Simulation summary

Compound & Symmetry & Case & Method & Remark & Result \\
\hline
CrNiSi (chromium nickel silicide) & P-62m & - & r²SCAN & - & Cr 3d partial density of states at the Fermi level per eV per Cr atom 0.62; Ni 3d partial density of states at the Fermi level per eV per Ni atom 0.25; Si 3p partial density of states at the Fermi level per eV per Si atom 0.17 \\
MgHgSe2 & P3m1 & (10-10) surface, ending in HgSe over MgSe, from the bulk band edges & r2SCAN+rVV10 & - & surface ionization energy 6.00 eV \\
Ba3SiO3(PO4)(OH) & C2 & - & r²SCAN & - & electron m* (∥ b) 0.66 m_e; m_e* at 12° from c 0.76 m_e; effective mass of electrons at an angle of 12° to the normal of the (100) plane 1.0 m_e \\
Rb3La2HoTe6 & C2/m & - & r2SCAN+rVV10 shifted to the HSE06 gap & 4f levels left out & calculated offset of the absorption onset above the band gap 0.62 eV; optical absorption edge at 10 μm⁻¹ (direct transitions only) 2.89 eV; direct optical absorption coefficient α at λ = 589 nm 0.00 per μm; ideal solar cell efficiency for a 0.5 μm thick absorber with direct absorption only 5.9 % \\
alpha-SnS & - & 300 K & r2SCAN+rVV10 & - & cubic-to-harmonic force ratio in percent at classical thermal displacements 21; percentage contribution of four-phonon processes to the scattering of heat-carrying phonons 10; percent of lattice heat conduction due to interband phonon tunneling 5 \\
CuSc2O (copper scandium oxide) & R3m & (0001)-plane biaxial strain: -1.5% & GGA-PBEsol & - & lowest ω_opt(Γ) (< 0 if imaginary) 135.0 1/cm \\
NbCoIr intermetallic & P63/mmc & - & r²SCAN & - & N(E_F) 0.54 per eV per atom \\
C18H14MnN8O4 & P-1 & - & r2SCAN+rVV10 & - & second-order elastic constant C11 30.2 GPa; second-order elastic constant C12 13.5 GPa; second-order elastic constant C13 16.0 GPa; second-order elastic constant C22 34.8 GPa; second-order elastic constant C23 15.7 GPa; second-order elastic constant C33 26.8 GPa \\